[r2SCAN] HfTiPd [P4/mmm]: N(EF) including spin-orbit coupling = 0.65 per eV per atom
[r2SCAN] PdAg₁₄Au [Amm2]: N(EF) including spin-orbit coupling = 0.30 per eV per atom
[r2SCAN+rVV10] CePu₂I₆ [C2/m]: N(EF) including spin-orbit coupling = 0.96 per eV per atom
[r2SCAN+rVV10] Nb₂IrS₆ [C2/m]: N(EF) including spin-orbit coupling = 0.27 per eV per atom, binding energy per atom relative to free atoms (SOC included) = 5.21 eV atom⁻¹
[r2SCAN+rVV10] AsTe₃ [R-3m]: N(EF) including spin-orbit coupling = 0.52 per eV per atom
[r2SCAN] Np₂Sb [P6₃/mmc]: N(EF) including spin-orbit coupling = 1.93 per eV per atom
[r2SCAN] TiTa₂Sb [Ama2]: N(EF) including spin-orbit coupling = 1.06 per eV per atom
[r2SCAN] Ti₃Pt₄Al [Pmma]: N(EF) including spin-orbit coupling = 0.66 per eV per atom, binding energy per atom relative to free atoms (SOC included) = 5.74 eV atom⁻¹